[r2SCAN with spin–orbit coupling] MgNi3B2 (P6422) (remark: The undoped crystal's own electrons and holes change the coefficient by 10 μV/K or more up to 10²¹ per cm³ at 300 K, up to 10²¹ at 600 K and up to 10²¹ at 900 K, and the second set's often at heavier doping and lower temperature too. Those values hang on the overlap, and on giving electrons and holes the same relaxation time. r2SCAN can close a real gap): thermopower S (undoped, T = 300 K) = 28 μV K⁻¹, thermopower S (undoped, T = 600 K) = 35 μV K⁻¹, thermopower S (undoped, T = 900 K) = 26 μV K⁻¹
[r2SCAN+rVV10] Ti2CTe2 (R-3m), (0001)-oriented surface: specific surface energy = 0.19 J/m^2
[r2SCAN] Ba4N2ClI (R-3m): hole effective mass (harmonic mean over directions) = 1.697 m₀
[r2SCAN] Ti6RuRh5 (Immm) (remark: elastically unstable): second-order elastic constant C11 = 297 GPa, second-order elastic constant C12 = 169 GPa, second-order elastic constant C13 = 168 GPa, second-order elastic constant C22 = 278 GPa, second-order elastic constant C23 = 160 GPa, second-order elastic constant C33 = 264 GPa
[rVV10] Mo3S2SeTe3 (Cm), sheet, 1 layer: ΔHf = -0.39 eV/atom
[PBEsol] VFeAu (P4/nmm): ΔHf = -0.02 eV/atom
[r2SCAN+U] NiVO3 (P-1) (remark: the magnetic order is undecided): largest atomic magnetic moment = 1.65 Bohr magnetons, saturation magnetic polarisation Js = 0.00 T
[r2SCAN] Nb2Co2In (P4/mbm): average volume per atom = 15.5 Å³/atom